Calculated properties

marcasite-type RuSb2, substitutional Te impurity at the Sb site, growth conditions most conducive to defect formation / r2SCAN with HSE06 band edges (remark: further charges may be stable) / E_f(q = +1, E_F = E_VBM) -0.16 eV
Cd2B2O5 (P-1), Mn on Cd's site, site 2i at 0.25 0.78 0.63, in the growth that favours it most / r2SCAN with HSE06 band edges / E_f(q = +2, E_F = E_VBM) -3.29 eV / E_f(q = +1, E_F = E_VBM) -2.38 eV